1. L12 ScAl3 [Pm-3m]: a learned potential lowest antisite-pair formation energy from a machine-learning interatomic potential 2.71 eV, ML-potential energy of the most stable other small-cell ordering relative to this one 85 meV per atom